Calculated properties

At the PBEsol level, Pd3Pt3Si2Ge (Pm, no. 6) shows a volume of the conventional unit cell of 129.7 Å³ and a number of formula units Z of 1.
At the r²SCAN level, LaTl (P4/mmm) shows a volume of the conventional unit cell (Z = 1) of 62.10 Å³ and a volume per atom of 31.05 Å³.